We ran r2SCAN+U+rVV10 on CdCl2-type NiI2 and found that its m_e* (DOS) is 6.8 m_0, its conduction band effective density of states N_c at room temperature is 4.5e+20 cm⁻³, its splitting between the lowest CB and the next like-spin CB is 0.16 eV, its hole effective mass m_p* is 1.5 m_0, its hole density-of-states effective mass is 5.7 m_0 and its effective density of states at the valence band edge at room temperature is 3.4e+20 cm⁻³. When Ta2NiTe2O10 (P-1) is calculated with hybrid DFT (HSE06), the highest Ni on-site moment magnitude within atom-centered spheres is 1.73 μ_B. We ran r2SCAN+rVV10 and r2SCAN on Ba6TeS5 (C2/m) and found that its Fröhlich coupling constant α for holes is 2.96, its polaron binding energy E_p (holes) is 87 meV, its hole polaron effective mass is 1.5 m_0 and its average ħω_LO is 28 meV. When CuPd2Y3 (P21/m) is calculated with DFT (r2SCAN), the single-crystal elastic constant C11 is 117 GPa, the single-crystal elastic constant C12 is 75.7 GPa, the single-crystal elastic constant C13 is 62.4 GPa, the single-crystal elastic constant C22 is 117 GPa, the single-crystal elastic constant C23 is 67.6 GPa and the single-crystal elastic constant C33 is 102 GPa.